Calculated properties

Formula	Space group	Theory	Result
Al$_{2}$MgB$_{28}$	P1	DFT (r2SCAN)	unit cell volume 485.5 Å³; number of atoms in the cell 62; volume per atom 7.830 Å³
ScOI	C2/m	rVV10	unit cell volume (Z = 8) 544.5 Å³; volume per atom 22.69 Å³